Calculated properties

Ru3Al2Sn intermetallic [P-3m1] / DFT-PBEsol / volume per atom: 14.2 A^3/atom